When B2 MnZn is calculated with GGA-PBE (remark: not the ground state), the unit cell volume (2 atoms) is 26.96 Å³.

When NbMoO5 in Amm2, #38 is calculated with GGA-PBE, the volume of the unit cell is 192.5 Å³ and the number of formula units Z is 2.

When VCrAlGe in F-43m, #216 is calculated with r²SCAN, the unit cell volume (Z = 4) is 235.7 Å³.

We ran HISS on Sb3GaS4Te2 in Cm and found that its volume of the conventional unit cell (20 atoms) is 683.0 Å³ and its volume per atom is 34.15 Å³.

We ran PET-MAD-S 1.6 (machine-learned potential) on Cd2SeTe in P3m1, #156 and found that its cell volume V is 128.1 Å³ and its number of atoms in the cell is 4.

We ran GGA-PBE on CoNi3Ge2Si2 in Pm, #6 and found that its cell volume is 102.6 Å³ and its number of atoms in the cell is 8.

We ran r2SCAN+rVV10 on Cs2MgZnSb2 in Ibam and found that its unit cell volume is 815.0 Å³ and its number of atoms in the cell is 24.

When In2GaAlN4 in P3m1, #156 is calculated with GFN1-xTB (tight binding), the cell volume V is 119.4 Å³ and the number of atoms in the cell is 8.